compound & space group & theory & result \\
\hline
Cr3Fe3GeAs2 & P-62m & DFT-r2SCAN & zz component of the Cr electric-field-gradient tensor in its principal axis system -1.16 ×10²¹ V/m²; EFG asymmetry parameter η at the Cr site 0.47; abs(CQ) for Cr 4.20 MHz; frequency of the uppermost Cr NQR line 2.18 MHz; zz component of the Fe electric-field-gradient tensor in its principal axis system -1.31 ×10²¹ V/m²; EFG asymmetry parameter η at the Fe site 0.18 \\
Ca3OsN3 & P6_3/m & DFT-r2SCAN & zz component of the Ca electric-field-gradient tensor in its principal axis system 3.80 ×10²¹ V/m²; EFG asymmetry parameter η at the Ca site 0.30; abs(CQ) for Ca 3.74 MHz; frequency of the uppermost Ca NQR line 0.795 MHz; zz component of the N electric-field-gradient tensor in its principal axis system 0.80 ×10²¹ V/m²; EFG asymmetry parameter η at the N site 0.63 \\
TiTaB4 & Immm & DFT-r2SCAN & zz component of the Ti electric-field-gradient tensor in its principal axis system 2.18 ×10²¹ V/m²; EFG asymmetry parameter η at the Ti site 0.25; abs(CQ) for Ti 13.0 MHz; frequency of the uppermost Ti NQR line 2.78 MHz; zz component of the Ta electric-field-gradient tensor in its principal axis system 7.71 ×10²¹ V/m²; EFG asymmetry parameter η at the Ta site 0.36 \\
Rb2AgCuCl6 & I4/mmm & r2SCAN+U+rVV10 & zz component of the Cu electric-field-gradient tensor in its principal axis system -8.30 ×10²¹ V/m²; EFG asymmetry parameter η at the Cu site 0.06; abs(CQ) for Cu 44.1 MHz; frequency of the uppermost Cu NQR line 22.1 MHz \\